Computed values

DFT (r2SCAN) run on Na2CuFe2O6 (C2, #5) finished: net moment = 0.00 μB per formula unit
DFT (r2SCAN) run on Mg3Zr5 (Cmmm, #65) finished: net moment = 0.00 μB per formula unit
r²SCAN+rVV10 run on NaCuPuTe3 (Cmcm, #63) finished: net moment = 0.00 μB per formula unit
DFT (r2SCAN) run on NaFeAsO4 (Pnma) (remark: not the ground state) finished: net moment = 4.00 μB per formula unit
DFT (r2SCAN) run on LaYCrO6 (C2, #5) finished: net moment = 0.00 μB per formula unit
DFT (r2SCAN) run on LaNiCu4 (Cmmm, #65) finished: net moment = 0.00 μB per formula unit
r²SCAN+U run on CuNi7Ta16O48 (P-1, #2) (remark: the magnetic order is undecided) finished: net moment = 1.00 μB per formula unit
vdW-DF-cx run on Ba3Cu4P2 (P-3m1) finished: net moment = 0.00 μB per formula unit
DFT (r2SCAN) run on CoAlSi2 (I-4m2, #119) finished: net moment = 0.00 μB per formula unit
DFT-PBEsol run on ZrMn2Al5 (I4/mmm, #139) finished: net moment = 0.00 μB per formula unit
DFT-PBE run on PtCo5Al2 (R-3m) (remark: another spin order may be lower) finished: net moment = 6.93 μB per formula unit
DFT (r2SCAN) run on La2Pd4Zn3 (Cmce) finished: net moment = 0.00 μB per formula unit
r²SCAN+rVV10 run on C12H24CuN10O8 (P-1, #2) finished: net moment = 1.00 μB per formula unit
DFT (r2SCAN) run on PbLa2S4 (I-42d) finished: net moment = 0.00 μB per formula unit
PBEsol+SOC run on Li5RuO4 (C2/m, #12) (remark: other calculations of this phase find no net moment) finished: net moment = 2.98 μB per formula unit
DFT (r2SCAN) run on NiRh3Ga (Cmcm, #63) finished: net moment = 1.2 μB per formula unit
HSE06+D3 run on NaSnN (P63mc) finished: net moment = 0.00 μB per formula unit
DFT (r2SCAN) run on Sr7Au5 (C2/m) finished: net moment = 0.00 μB per formula unit
r²SCAN+rVV10 run on MgMo4B4 (P-4m2, #115) finished: net moment = 0.00 μB per formula unit
DFT (r2SCAN) run on Y2ZrIr (Pnma) (remark: the magnetic order is undecided) finished: net moment = 0.23 μB per formula unit
DFT (r2SCAN) run on Y2MnCoC2 (P4_2/mnm, #136) finished: net moment = 0.00 μB per formula unit
DFT (r2SCAN) run on VNbO4 (Cmmm) (remark: other calculations of this phase find no net moment) finished: net moment = 1.96 μB per formula unit
r²SCAN+U run on CsV3O(PO4)(P2O7)2 (Cm, #8) finished: net moment = 3.00 μB per formula unit
DFT (r2SCAN) run on Ni2NbAsO7 (Cm, #8) finished: net moment = 0.00 μB per formula unit